DFT results

According to r²SCAN+U+rVV10, orthorhombic C$_3$H$_9$F$_6$N$_3$O$_2$V$_2$ (010) [No. 17] (terminated by 2 H over HC$_2$ (out of H$_4$C$_2$), a half layer of H, a half layer of N, a half layer of H, 2 N, 3 H (out of H$_4$C$_2$), 2 F, C and 2 F) has an out-of-plane displacement of outer hydrogen atoms (positive away from the slab centre) of -0.07 Å.

At the r²SCAN+rVV10 level, the (100) surface of Hf3Si2 [P4/mbm] shows a specific surface energy of 2.6 J/m2.

According to r2SCAN, rhombohedral lead silicide (Pb$_3$Si$_{13}$) [No. 160] (at 4 GPa) has an atomic volume of 22 Å^3/atom.

At the r²SCAN+rVV10 level, the (111) surface of PbSe2 [C2/m] (ending in Se over Se and Pb, from the bulk band edges) shows a surface electron affinity (EA) of 4.3 eV.

According to r2SCAN, orthorhombic lanthanum palladium germanide (LaPd$_5$Ge$_2$) [No. 71] has a CIE L* of 79, a CIELAB a* (+ red, − green) of 2, a color parameter b* of 4 and a chroma (C*$_{ab}$) of 4.

At the r2SCAN level, orthorhombic erbium tungsten boride (ErWB$_4$) [No. 55] shows an atomic volume of 10 Å^3/atom.

At the r²SCAN+rVV10 with HSE06 band edges level, Se$_{i}$ in trigonal calcium bismuth selenide (Ca$_2$Bi$_2$Se$_5$) [No. 164] (in the growth that favours it most) shows a formation energy for E$_F$ in the middle of the band gap of 1.50 eV.

According to r2SCAN, monoclinic NbScLaNaO$_6$ [No. 12] has a calculated E$_{gap}$ of 3.6 eV.